r2SCAN+rVV10 run on PdICl (space group Pca21) finished: total magnetic moment = 0.00 μB per formula unit